r2SCAN gives Au$_2$Ho (space group No. 139) a volume of the conventional unit cell of 122.8 Å³ and a number of formula units Z of 2.
r2SCAN gives AgIn$_2$NaTe$_4$ (space group No. 121) a unit-cell volume of 574.8 Å³, a number of formula units Z of 2 and a volume per atom of 35.92 Å³.
r2SCAN+rVV10 gives NbPdSi (space group No. 189) a volume of the conventional unit cell (9 atoms) of 135.0 Å³.
PBEsol predicts that AlKO$_2$ (space group No. 227) has a unit cell volume (32 atoms) of 513.8 Å³.
r2SCAN predicts that Sc6CSb (space group R-3) has a unit cell volume (hexagonal axes) of 512.1 Å³ and a number of atoms in the cell of 24.
PET-OMAD-S (machine-learned potential) gives KLaO$_6$Ti$_2$ (space group No. 25) a cell volume (10 atoms) of 120.1 Å³.
MACE-MPA-0 (machine-learned potential) predicts that C$_3$Ta$_2$Zr (space group No. 139) has a cell volume V of 140.9 Å³ and a number of atoms in the cell of 12.
PBE predicts that beta1-AlCu$_3$ has a unit cell volume of 201.3 Å³, a number of atoms in the cell of 16 and a volume per atom of 12.58 Å³.
PBE gives HfO$_8$Ti$_2$Zr (space group No. 6) a volume of the conventional unit cell of 133.3 Å³, a number of atoms in the cell of 12 and a volume per atom of 11.11 Å³.
r2SCAN gives GeMg$_3$N$_4$Sr (space group No. 8) a volume of the conventional unit cell (18 atoms) of 236.2 Å³.
PBE predicts that BMg$_5$ (space group No. 191) has a unit cell volume of 256.3 Å³, a number of formula units Z of 2 and a volume per atom of 21.36 Å³.
r2SCAN predicts that AgGe$_2$NaPt (space group No. 119) has a unit cell volume of 194.2 Å³ and a number of formula units Z of 2.
r2SCAN predicts that In$_8$IrSc$_2$ (space group No. 123) has a unit cell volume (Z = 1) of 244.5 Å³ and a volume per atom of 22.23 Å³.
PBEsol gives BaF$_7$HPb$_2$Sr (space group No. 38) a unit cell volume of 414.2 Å³ and a number of formula units Z of 2.
r2SCAN predicts that CaO$_5$Ru$_2$ (space group No. 71) has a unit cell volume of 167.8 Å³ and a number of atoms in the cell of 16.
r2SCAN predicts that Cd3SSe2 (space group P3m1) has a unit cell volume (12 atoms) of 332.9 Å³.
HSE06 gives BCaRh$_2$Zn$_2$ (space group No. 123) a unit cell volume (6 atoms) of 95.29 Å³ and a volume per atom of 15.88 Å³.
rev-vdW-DF2 predicts that AgMgSr (space group No. 129) has a conventional cell volume of 168.1 Å³ and a number of formula units Z of 2.
r2SCAN gives MgAgAs-type LuPtSb a unit cell volume (Z = 4) of 273.8 Å³.
PBEsol gives RbNi4As3 (space group P4/mmm) a unit-cell volume (8 atoms) of 140.7 Å³.
MACE-MPA-0 (machine-learned potential) predicts that BaPtAlSn2 (space group Imm2) has a unit-cell volume (10 atoms) of 258.7 Å³ and a volume per atom of 25.87 Å³.
PET-MAD-S 1.6 (machine-learned potential) predicts that AlN$_4$Sc$_3$ (space group No. 12) has a unit cell volume of 169.0 Å³ and a number of formula units Z of 2.
r2SCAN predicts that Cd$_6$S$_4$SeTe (space group No. 8) has a volume of the unit cell of 532.0 Å³ and a number of formula units Z of 2.
PET-MAD-S 1.6 (machine-learned potential) predicts that As$_2$In$_7$P$_5$ (space group No. 160) has a cell volume (hexagonal axes) of 1112 Å³ and a number of formula units Z of 3.